Calculated properties

NaPaSe2 (space group R-3m) by r2SCAN+rVV10 -> mean Na Bader volume 9.2 Å3, mean Pa Bader volume 22.6 Å3, mean Se Bader volume 34.8 Å3
CsTlCo2Cl8 (space group P-1) by r2SCAN+U+rVV10 -> absolute local spin moment on Co including SOC 2.84 μ_B, absolute local spin moment on Cl including SOC 0.17 μ_B
KCuCl2F (space group I4/mcm) by DFT-r2SCAN -> E_form -1.7 eV/atom
CrPt6Al (space group P4/mmm) by DFT-r2SCAN -> imaginary part of the dielectric constant due to interband transitions at 0.5 eV 63, imaginary part of the dielectric constant due to interband transitions at 0.75 eV 50, imaginary part of the dielectric constant due to interband transitions at 1 eV 40, imaginary part of the dielectric constant due to interband transitions at 1.25 eV 36, imaginary part of the dielectric constant due to interband transitions at 1.5 eV 30, imaginary part of the dielectric constant due to interband transitions at 2 eV 29
InAs(110) on a cubic CdS(110) substrate by r2SCAN+rVV10 -> ideal work of separation (W_sep) 1.24 J/m2, minimum atom–atom distance between film and substrate 2.55 Å, interfacial dipole energy -0.277 eV
GaAsO3 (space group R3m) by r2SCAN shifted to the HSE06 gap -> static index of refraction (electronic only) 1.92, electronic contribution to the dielectric constant 3.69, n at 589 nm 1.96, long-wavelength birefringence 0.033, birefringence Δn at 589 nm 0.038, Vd 40
ZnBeSi2As4 (space group I-4) by DFT-PBEsol -> wavenumber of the lowest-lying optical phonon at the Brillouin zone centre (negative if imaginary) 91.44 cm-1
NiGeP3 (space group Cc) by DFT-r2SCAN -> elastic stiffness constant C46 -7.0 GPa
BaAl2P2 (space group P21/c) by DFT-r2SCAN -> K0 49 GPa
AlGa2SbO7 (space group Cm) by DFT-PBEsol -> wavenumber of the lowest-lying optical phonon at the Brillouin zone centre (negative if imaginary) 14.24 cm-1, relative permittivity εr (electronic contribution, averaged over directions) 4.093, orientationally averaged refractive index in the long-wavelength limit 2.023
Mg4(CN2)N2 (space group Pnma) by DFT-r2SCAN -> me* along b 0.38 m₀, electron m* (∥ a) 0.46 m₀, conduction-band effective mass along c 0.54 m₀
NiAgRu3 (space group Cm) by DFT-PBEsol -> volume 14 Å^3/atom